Calculated properties

## CaLaPt2As2 (P-3m1)
DFT-r2SCAN results
interband ε2 (3 eV): 10
interband ε2 (5 eV): 6.5

## Ba2Mg2GeSi (P4mm)
DFT-r2SCAN results
interband ε2 (3 eV): 17
interband ε2 (5 eV): 5.1

## BaRhPF (P4/nmm)
DFT-r2SCAN results
interband ε2 (0.5 eV): 6.3
interband ε2 (0.75 eV): 8.0
interband ε2 (1 eV): 4.8
interband ε2 (1.25 eV): 2.3
interband ε2 (1.5 eV): 2.0
interband ε2 (2 eV): 4.9

## NiGa3 (Cmcm)
DFT-r2SCAN results
interband ε2 (3 eV): 21
interband ε2 (5 eV): 7.4

## Sr2CuZn2 (C2/m)
DFT-r2SCAN results
interband ε2 (3 eV): 4.0
interband ε2 (5 eV): 2.4

## Sr2MgRh4Bi3 (P-4m2)
DFT-r2SCAN results
interband ε2 (3 eV): 6.5
interband ε2 (5 eV): 6.0

## RuRh2Zn (P4/mmm)
DFT-r2SCAN results
interband ε2 (0.5 eV): 122
interband ε2 (0.75 eV): 86
interband ε2 (1 eV): 80
interband ε2 (1.25 eV): 73
interband ε2 (1.5 eV): 48
interband ε2 (2 eV): 38

## Y6Zn2In (Immm)
DFT-r2SCAN results
interband ε2 (0.5 eV): 67
interband ε2 (0.75 eV): 43
interband ε2 (1 eV): 33
interband ε2 (1.25 eV): 31
interband ε2 (1.5 eV): 27
interband ε2 (2 eV): 13